First-principles data

## Y2C in P6_3/mmc
HSE06 results
remark: doubtful: it includes the strain energy of another functional's geometry
heat of formation: -0.39 eV/atom

## YGe2TaO8 in I-4m2
HSE06 results
calculated smallest valence-to-conduction band separation at the same k-point: 5.65 eV
calculated band gap including spin-orbit coupling: 5.34 eV
calculated minimum direct band gap with spin-orbit coupling: 5.56 eV

## YScLi2Se4 in P2/m
PBEsol results
remark: doubtful
relative permittivity εr (electronic contribution, averaged over directions): 7.808
polarization-averaged long-wavelength refractive index: 2.794

## AgNb3Se6 in P63/mcm
r²SCAN results
volume: 22.6 Å3/atom

## Al3Hf2C4 in P6_3/mmc
r²SCAN results
percent a-axis strain at 1% volumetric strain: 0.30
% change in c per 1% change in cell volume: 0.40

## Ga4ZnBa2Si3 in P-4m2
r²SCAN results
plasma frequency: 4.75 eV
root-mean-square Fermi velocity: 8.50 ×10⁵ m/s
resistivity–mean free path product (ρλ): 20.3 ×10⁻¹⁶ Ω m²
ωp,min: 1.30 eV
maximum plasma frequency: 5.74 eV
product of bulk resistivity and mean free path (ρ0λ) along the optimal axis: 14.1 ×10⁻¹⁶ Ω m²

## AgSrO2 in P4/mmm, neutral O-site vacancy, 32-site supercell, all Δμ = 0 relative to the elemental phases
MS-B86bl results
remark: doubtful: it includes the strain energy of another functional's geometry
energy of formation: 1.56 eV

## AlZn2CuSe4 in I-42m, Cu antisite on the Zn site, optimal growth conditions for forming the defect
r2SCAN with HSE06 band edges results
formation energy (charge +1, Fermi level at VBM): 1.01 eV
formation energy (charge 0, Fermi level at VBM): 0.17 eV
formation energy (charge -1, Fermi level at VBM): 1.03 eV

## Hf2LiCl6 in P-31m, at p = 2 GPa
OFR2 results
DOS within ~0.2 eV of EF: 0.756 states/eV per atom

## PtAuWV in Pmmm, keeping the VWRhPt lattice
PBEsol results
lowest q = 0 optical phonon frequency ν_opt (minus sign if imaginary): 100.8 cm⁻¹

## CH4N2O in Pnma, at p = 6 GPa
HSE06+BSE results
ground-state direct-exciton binding energy: 1.530 eV
energy of the lowest optically active exciton: 5.748 eV
index of refraction n at a wavelength of 589 nm accounting for electron-hole attraction: 1.795

## Al3LaO6 in C2/c, electron carriers
HSE06 + SOC results
(S²σ/τ)_max at T = 300 K: 5.5 ×10¹⁰ W/(m K² s)
(S²σ/τ)_max at T = 600 K: 16 ×10¹⁰ W/(m K² s)
(S²σ/τ)_max at T = 900 K: 30 ×10¹⁰ W/(m K² s)

## ordered Al0.5In0.375Ga0.125 in P4/mmm
HSE06 results
remark: doubtful: it includes the strain energy of another functional's geometry
heat of formation: 0.16 eV/atom

## IrCdRbCl6 in P312
HISS results
C44: 6.78 GPa
Poisson's ratio νH in the Hill approximation: 0.311
longitudinal wave speed cL in a polycrystal: 2.832 km/s
polycrystalline shear wave velocity: 1.483 km/s
elastic Debye temperature θD: 159.1 K

## ZnMgCuF6 in P4_2nm, (001) slab, outermost layer ZnF2, subsurface MgF2, from the bulk band edges
HSE06 results
surface ionization potential: 8.08 eV

## VSnBaN3 in P2_1/c
r²SCAN results
magnetic moment per atom: 0.00 μB/atom

## InAg2Ni3 in C2, at p = 5 GPa
PBEsol+DMFT results
maximum long-time d-shell magnetic moment in the paramagnetic phase: 0.230 Bohr magnetons
maximum instantaneous local moment of a d shell: 0.987 Bohr magnetons
quasiparticle mass enhancement 1/Z: 1.849

## PdLa2Mg2 in I4/mmm, under biaxial strain of +1.5% in the (001) plane
PBEsol results
remark: doubtful
DOS within ~0.2 eV of EF: 0.851 states/eV per atom

## Hg2U in P6/mmm, under biaxial strain of +3.6% in the (0001) plane
MACE-MPA-0 (machine-learned potential) results
lowest q = 0 optical phonon frequency ν_opt (minus sign if imaginary): 44.16 cm⁻¹

## Li8SiO6 in P6_3cm, calculated at 600 K
r²SCAN results
cutoff frequency for 50% of the phonon heat transport: 103 cm⁻¹
cutoff frequency for 90% of the phonon heat transport: 202 cm⁻¹

## Sn8LiRb4TeBr3Cl16 in P1
HSEsol, of the electrons alone, at long wavelengths results
birefringence: 0.210
refraction index: 1.955

## Be3PbTeSSe2 in Cm
HLE17 results
calculated smallest direct gap: 2.635 eV

## Al4Pt3La2Si in P-4m2
r²SCAN results
resistivity × MFP, worst axis: 54.8 ×10⁻¹⁶ Ω m²

## Sn2Pd4LaSr in P-6m2
r²SCAN results
reflectance (λ = 450 nm): 35 %
reflectance (λ = 550 nm): 38 %
reflectance (λ = 633 nm): 46 %
reflectance (λ = 650 nm): 50 %